Computed values

Ag4Al2Ca3 (space group C2/m) by DFT (r2SCAN) → 3d-projected local density of states at the Fermi level per eV per calcium atom 0.46, 4d-projected local density of states at the Fermi level per eV per silver atom 0.049, 3p-projected local density of states at the Fermi level per eV per aluminum atom 0.88
BaNiIr2 (space group R-3m) by DFT (r2SCAN) → unscreened plasma energy of the conduction electrons 2.89 eV, smallest principal Drude plasma energy ħω_p 0.44 eV, lowest-energy plasmon 9.25 eV, −Re(ε)/Im(ε) at a wavelength of 633 nm 0.17, solar absorptance of an opaque sample 43 %, daylight transmittance of a 10 nm film 26 %